Computed values

With r2SCAN+rVV10, we obtain for C12H14Cl4N2O2U [P-1] an electron density of states mass of 29 m_e, an effective density of conduction states at 300 K of 3.9e+21 per cm³, a distance to the next conduction band of 0.14 eV, a hole mass of 5.5 m_e, a hole density of states mass of 7.1 m_e and an effective density of valence states at 300 K of 4.8e+20 per cm³.
With r²SCAN, we obtain for A15 Nb3Ga a states at the Fermi level of 1.55 per eV per atom.
Calculations on SrLa2SbN [No. 123] with r2SCAN+rVV10 yield a formation energy of -1.20 eV/atom.
With mBEEF, we obtain for a neutral S vacancy (site 4 of 8) in TaW2MoS8 [Cm] (24-atom cell, from the pure elements) (remark: doubtful: it includes the strain energy of another functional's geometry) a formation energy of 2.94 eV.
With HSE06, we obtain for the (1110) surface of Mg2Cd3TeS4 [I-4m2] (ending in CdS over Mg, from the bulk band edges) a surface ionization energy of 5.73 eV.
With WC, we obtain for PbSnS2(0 1 0) surface [No. 12] (12.3 Å film) (remark: doubtful: the cells may differ in a second way, such as a distortion that only some of them made, so their differences needn't come from the stated change) a surface electron affinity of 3.41 eV.
Calculations on a missing O atom in CaSc2O4 [No. 227] with HSE06 (remark: further charges may be stable) yield a transition level above valence band (+2/+1) of 2.99 eV, a transition level below conduction band (+2/+1) of 2.58 eV, a transition level above valence band (+1/0) of 4.16 eV and a transition level below conduction band (+1/0) of 1.41 eV.
With r2SCAN+rVV10, we obtain for SrCa2N [No. 166] a states at the Fermi level per eV per atom of its element (Sr 4d) of 1.48, a states at the Fermi level per eV per atom of its element (Ca 3d) of 0.15 and a states at the Fermi level per eV per atom of its element (N 2p) of 0.10.